{"formula": "cubic Laves phase Ni₂Hf", "xc": "PBEsol", "magnetic moment per formula unit [μB]": 0.00}